Calculated properties

At the r2SCAN+rVV10 with HSE06 band edges level, P6/mmm YSi2(10-10) on C2/m Al2O3(100) (remark: this method failed a lab check: a barrier's change between two metals on one substrate) shows a Φ$_{Bn}$ of 2.66 eV and a Φ$_{Bp}$ of 3.98 eV.
According to r2SCAN with HSE06 band edges, MgIn on CdSe(0001) (remark: this method failed its lab check) has a Φ$_{Bn}$ of -0.35 eV and a Φ$_{Bp}$ of 1.77 eV.
At the r2SCAN+rVV10 with HSE06 band edges level, Sc$_{2}$S$_{3}$ (001) covered by Cu (110) (remark: this method failed a lab check: a barrier's change between two metals on one substrate) shows a Φ$_{Bn}$ of 0.237 eV and a Φ$_{Bp}$ of 1.69 eV.
According to r2SCAN+rVV10 with HSE06 band edges, NaCl (100) covered by LaZn$_{5}$ (0001) (remark: this method failed a lab check: a barrier's change between two metals on one substrate) has a Φ$_{Bn}$ of 1.87 eV and a Φ$_{Bp}$ of 4.82 eV.
At the r2SCAN+rVV10 with HSE06 band edges level, MgSiN$_{2}$ (010) covered by Y$_{3}$Ge$_{4}$ (001) (remark: this method failed a lab check: a barrier's change between two metals on one substrate) shows a Φ$_{Bn}$ of 3.03 eV and a Φ$_{Bp}$ of 2.56 eV.
According to r2SCAN+rVV10 with HSE06 band edges, KAlF$_{4}$ (102) covered by WN (0001) (remark: this method failed a lab check: a barrier's change between two metals on one substrate) has a Φ$_{Bn}$ of 2.94 eV and a Φ$_{Bp}$ of 6.76 eV.
According to r2SCAN+rVV10 with HSE06 band edges, CaPdF$_{6}$ (01$\bar{1}$2) covered by Nb (110) (remark: this method failed a lab check: a barrier's change between two metals on one substrate) has a Φ$_{Bn}$ of 1.46 eV and a Φ$_{Bp}$ of 2.98 eV.
At the r2SCAN with hybrid band edges level, amorphous La$_{2}$Si$_{2}$O$_{7}$ on top of 3C-SiC (remark: a learned potential made the glass; this method failed its lab check) shows a CBO (La$_{2}$Si$_{2}$O$_{7}$ − 3C-SiC) of 3.373 eV and a VBO (3C-SiC − La$_{2}$Si$_{2}$O$_{7}$) of 1.16 eV.
According to r2SCAN+rVV10 with HSE06 band edges, BaSe$_{3}$ (001) covered by HoHg (100) (remark: this method failed a lab check: a barrier's change between two metals on one substrate; 4f levels left out) has a Φ$_{Bn}$ of 0.301 eV and a Φ$_{Bp}$ of 1.56 eV.
At the r2SCAN with hybrid band edges level, amorphous Ga$_{0.5}$Y$_{0.5}$O$_{1.29}$N$_{0.14}$ on top of GaN (remark: a learned potential made the glass; this method failed a lab check: barrier for electrons) shows a CBO (Ga$_{0.5}$Y$_{0.5}$O$_{1.29}$N$_{0.14}$ − GaN) of 0.963 eV.
At the r2SCAN+rVV10 with HSE06 band edges level, Cu$_{2}$HgSiS$_{4}$ (010) covered by NiAl (110) (remark: this method failed a lab check: a barrier's change between two metals on one substrate) shows a Φ$_{Bn}$ of 0.521 eV and a Φ$_{Bp}$ of 1.12 eV.
According to r2SCAN with HSE06 band edges, Mo2S3 on GaN(0001) (remark: this method failed its lab check) has a Φ$_{Bn}$ of 0.71 eV and a Φ$_{Bp}$ of 2.44 eV.